NiCo2Rh (Pmm2, no. 25), (001)-plane biaxial strain: +1.5% by r2SCAN => net moment 1.35 μB per atom
Mn4C3O (Cmmm, no. 65) by optPBE-vdW => net moment 1.29 μB per atom
Ba3CuRu2O9 (P21/m) by r2SCAN => net moment 0.00 μB per atom
LaCeSbBr2 (P3m1) by r²SCAN+rVV10 => net moment 0.24 μB per atom
BiCoO(AsO4) (P-1) by r²SCAN+U => net moment 0.00 μB per atom
MgIn2S4 (Fd-3m) by r²SCAN+rVV10 => net moment 0.00 μB per atom
PaGaCl5 (C2/c, no. 15) by r²SCAN+rVV10 => net moment 0.00 μB per atom
Cu2Sr3O7 (I4/mmm, no. 139) by r2SCAN => net moment 0.02 μB per atom